{"compound": "LiMg2In3", "space_group": "Cmmm", "method": "r²SCAN", "width of the photon-energy range with hyperbolic dispersion [eV]": 0.00, "average interband contribution to Im(ε) in the 800–2500 nm range": 23}
{"compound": "Mg2Ir3PtSn4", "space_group": "#115", "method": "r²SCAN", "width of the photon-energy range with hyperbolic dispersion [eV]": 0.00, "average interband contribution to Im(ε) in the 800–2500 nm range": 28}
{"compound": "SrMg2In4Al", "space_group": "#166", "method": "r²SCAN", "width of the photon-energy range with hyperbolic dispersion [eV]": 0.00, "average interband contribution to Im(ε) in the 800–2500 nm range": 64}
{"compound": "Ca2InBi2", "space_group": "#194", "method": "r2SCAN+rVV10", "width of the photon-energy range with hyperbolic dispersion [eV]": 0.00, "average interband contribution to Im(ε) in the 800–2500 nm range": 18}
{"compound": "La5Ni2Ga", "space_group": "#140", "method": "r²SCAN", "width of the photon-energy range with hyperbolic dispersion [eV]": 0.00, "average interband contribution to Im(ε) in the 800–2500 nm range": 57}
{"compound": "Nb2V5W4", "space_group": "#2", "method": "r²SCAN", "width of the photon-energy range with hyperbolic dispersion [eV]": 0.00, "average interband contribution to Im(ε) in the 800–2500 nm range": 41}
{"compound": "Ti4GaSbN2", "space_group": "#187", "method": "r²SCAN", "width of the photon-energy range with hyperbolic dispersion [eV]": 0.00, "average interband contribution to Im(ε) in the 800–2500 nm range": 37}
{"compound": "HoNi2B2", "space_group": "#15", "method": "r²SCAN", "width of the photon-energy range with hyperbolic dispersion [eV]": 0.00, "average interband contribution to Im(ε) in the 800–2500 nm range": 33}
{"compound": "Ag4AlSn", "space_group": "#123", "method": "r²SCAN", "width of the photon-energy range with hyperbolic dispersion [eV]": 0.00, "average interband contribution to Im(ε) in the 800–2500 nm range": 54}
{"compound": "C20H20AsF6O4S12", "space_group": "P-1", "method": "r2SCAN+rVV10", "width of the photon-energy range with hyperbolic dispersion [eV]": 0.27, "average interband contribution to Im(ε) in the 800–2500 nm range": 0.13}
{"compound": "BaY2In3", "space_group": "#123", "method": "r²SCAN", "width of the photon-energy range with hyperbolic dispersion [eV]": 0.00, "average interband contribution to Im(ε) in the 800–2500 nm range": 31}
{"compound": "ScPtIn2", "space_group": "#63", "method": "r²SCAN", "width of the photon-energy range with hyperbolic dispersion [eV]": 0.00, "average interband contribution to Im(ε) in the 800–2500 nm range": 30}
{"compound": "Zr3NiPt2Zn3", "space_group": "#189", "method": "r²SCAN", "width of the photon-energy range with hyperbolic dispersion [eV]": 0.00, "average interband contribution to Im(ε) in the 800–2500 nm range": 39}
{"compound": "TiW7", "space_group": "#166", "method": "r²SCAN", "width of the photon-energy range with hyperbolic dispersion [eV]": 0.00, "average interband contribution to Im(ε) in the 800–2500 nm range": 39}
{"compound": "Na2Pd3In", "space_group": "#166", "method": "r²SCAN", "width of the photon-energy range with hyperbolic dispersion [eV]": 0.00, "average interband contribution to Im(ε) in the 800–2500 nm range": 23}
{"compound": "Y3Al5", "space_group": "#63", "method": "r²SCAN", "width of the photon-energy range with hyperbolic dispersion [eV]": 0.00, "average interband contribution to Im(ε) in the 800–2500 nm range": 37}
{"compound": "Tm2NiAs2", "space_group": "#194", "method": "r²SCAN", "width of the photon-energy range with hyperbolic dispersion [eV]": 0.14, "average interband contribution to Im(ε) in the 800–2500 nm range": 14}
{"compound": "Pd8Te2Se", "space_group": "#12", "method": "r²SCAN", "width of the photon-energy range with hyperbolic dispersion [eV]": 0.00, "average interband contribution to Im(ε) in the 800–2500 nm range": 40}
{"compound": "ScHfPd2Al4", "space_group": "Amm2", "method": "r²SCAN", "width of the photon-energy range with hyperbolic dispersion [eV]": 0.00, "average interband contribution to Im(ε) in the 800–2500 nm range": 31}
{"compound": "Ba2RhZn", "space_group": "#160", "method": "r2SCAN+rVV10", "width of the photon-energy range with hyperbolic dispersion [eV]": 0.00, "average interband contribution to Im(ε) in the 800–2500 nm range": 21}
{"compound": "indium", "space_group": "#166", "method": "r²SCAN", "width of the photon-energy range with hyperbolic dispersion [eV]": 0.00, "average interband contribution to Im(ε) in the 800–2500 nm range": 67}
{"compound": "Nb4WRh", "space_group": "P2/m", "method": "r²SCAN", "width of the photon-energy range with hyperbolic dispersion [eV]": 0.00, "average interband contribution to Im(ε) in the 800–2500 nm range": 72}
{"compound": "PtIn2", "space_group": "#12", "method": "r²SCAN", "width of the photon-energy range with hyperbolic dispersion [eV]": 0.00, "average interband contribution to Im(ε) in the 800–2500 nm range": 42}
{"compound": "Ba7Bi2SbO2", "space_group": "I4/mmm", "method": "r2SCAN+rVV10", "width of the photon-energy range with hyperbolic dispersion [eV]": 0.04, "average interband contribution to Im(ε) in the 800–2500 nm range": 3.4}
{"compound": "Mg4PdCu", "space_group": "#97", "method": "r²SCAN", "width of the photon-energy range with hyperbolic dispersion [eV]": 0.00, "average interband contribution to Im(ε) in the 800–2500 nm range": 36}
{"compound": "ScGa6Al2", "space_group": "P21/c", "method": "r²SCAN", "width of the photon-energy range with hyperbolic dispersion [eV]": 0.00, "average interband contribution to Im(ε) in the 800–2500 nm range": 90}
{"compound": "Li3ZnGa", "space_group": "#11", "method": "r²SCAN", "width of the photon-energy range with hyperbolic dispersion [eV]": 0.00, "average interband contribution to Im(ε) in the 800–2500 nm range": 23}
{"compound": "Sr3Cu3Zn8", "space_group": "#71", "method": "r²SCAN", "width of the photon-energy range with hyperbolic dispersion [eV]": 0.00, "average interband contribution to Im(ε) in the 800–2500 nm range": 29}
{"compound": "Sc6Cu5Au", "space_group": "#65", "method": "r²SCAN", "width of the photon-energy range with hyperbolic dispersion [eV]": 0.00, "average interband contribution to Im(ε) in the 800–2500 nm range": 23}
{"compound": "In4Bi3", "space_group": "R-3", "method": "r2SCAN+rVV10", "width of the photon-energy range with hyperbolic dispersion [eV]": 0.00, "average interband contribution to Im(ε) in the 800–2500 nm range": 73}
{"compound": "rhodium", "space_group": "#63", "method": "r²SCAN", "width of the photon-energy range with hyperbolic dispersion [eV]": 0.00, "average interband contribution to Im(ε) in the 800–2500 nm range": 106}
{"compound": "YMg8Cu4", "space_group": "#139", "method": "r²SCAN", "width of the photon-energy range with hyperbolic dispersion [eV]": 0.00, "average interband contribution to Im(ε) in the 800–2500 nm range": 46}